Calculated properties

## Tl$_2$SnTe$_5$ in #140
DFT-HSE06 results
calculated band gap E$_g$: 0.30 eV
experimental value: Tl2SnTe5 (phase not stated): band gap = 0.25 eV (Seebeck curve shape)

## Cr3B4 in Immm
DFT-r2SCAN results
bulk modulus K: 238 GPa

## YPd$_7$As$_2$ in #139
r2SCAN, from the optical spectrum results
intraband plasma frequency: 3.93 eV

## Na$_2$FeO$_4$ (sodium ferrate) in #227
DFT-r2SCAN results
maximum local magnetic moment: 1.22 μB
magnetisation μ$_{0M}$: 0.00 T
energy by which FM order is favored over the best competing order: -42 meV per magnetic atom